We ran HSE06+D3(BJ) on antifluorite sodium selenide (+1.5% uniaxial strain along [001]) and found that its calculated direct band gap is 2.994 eV. We ran HSE06 on SnP7 (R-3) and found that its calculated minimum vertical gap between the valence and conduction bands is 2.30 eV. When lead metatantalate (PbTa2O6) (P-31m) is calculated with HSE06@PBE, the calculated direct band gap is 4.479 eV. When WRu2 (I4/mmm) is calculated with r2SCAN+SOC, the calculated VBM–CBM gap is 0.00 eV. We ran r2SCAN on MoHg2P2S2 (P3m1) and found that its crystal density is 6.70 g cm⁻³, its formation energy with respect to competing phases is 26 meV atom⁻¹ and its cohesive energy (E_coh) is 3.14 eV per atom. When MnFeF6 (C2/c) is calculated with r2SCAN+U, the crystal density is 2.69 g cm⁻³ and the formation energy with respect to competing phases is 43 meV atom⁻¹. When LaRuC (P4/nmm) is calculated with PET-MAD-S 1.6 (machine-learned potential), the arithmetic mean of the Voigt and Reuss shear moduli is 48.05 GPa, the polycrystalline Young's modulus (Hill) is 123.8 GPa, the single-crystal elastic constant C11 is 187.6 GPa, the single-crystal elastic constant C12 is 91.92 GPa, the single-crystal elastic constant C13 is 56.40 GPa and the single-crystal elastic constant C33 is 123.0 GPa. When AgCuO2 (C2/m) is calculated with r2SCAN, the crystal density is 7.03 g cm⁻³, the formation energy with respect to competing phases is 28 meV atom⁻¹ and the cohesive energy (E_coh) is 3.59 eV per atom.